Calculated properties

Crystal  Symmetry  Functional  Computed band-gap energy [eV]
niobium molybdenum boride Nb₄Mo₁₁B₂₀  Immm  r²SCAN  0.00